r²SCAN+rVV10 gives a self-trapped electron polaron in AgCuGa2Te2Se2 in C2, No. 5 (remark: no self-trapped carrier was found) an E_trap of 0.00 eV.
r²SCAN+rVV10 predicts that a self-trapped hole (STH) in anti-La2O3-type Mg3Sb2 (remark: no self-trapped carrier was found) has an E_trap of 0.00 eV.
r²SCAN+rVV10 predicts that a self-trapped electron polaron in galena (lead sulfide) (remark: no self-trapped carrier was found) has an E_trap of 0.00 eV.
r²SCAN predicts that a self-trapped hole (STH) in SrY2O4 (strontium yttrium oxide) in Pnma, No. 62 has an E_trap of 0.48 eV, a level position above the VBM of 1.48 eV and a lattice deformation energy of 1.00 eV.
r²SCAN+rVV10 gives a self-trapped hole in rock-salt BaS in Fm-3m an E_trap of 0.05 eV, a level position above the VBM of 0.60 eV and a lattice deformation energy of 0.55 eV.
r²SCAN gives a self-trapped electron polaron in ZnAlAsSe in R3m, No. 160 (remark: no self-trapped carrier was found) an E_trap of 0.00 eV.
r²SCAN predicts that a self-trapped electron in MoN2 in P63/mmc (remark: no self-trapped carrier was found) has an E_trap of 0.00 eV.
r²SCAN predicts that a self-trapped hole (STH) in SrAg2SiS4 in I222, No. 23 (remark: no self-trapped carrier was found) has an E_trap of 0.00 eV.